When double perovskite Ca2CrO6Os is calculated with r2SCAN+U, the ρ is 6.23 g/cm^3 and the energy relative to competing phases is -39 meV per atom.
When F6KMgRh in Pna2_1, orthorhombic is calculated with rev-vdW-DF2, the ρ is 3.74 g/cm^3 and the energy relative to competing phases is 8 meV per atom.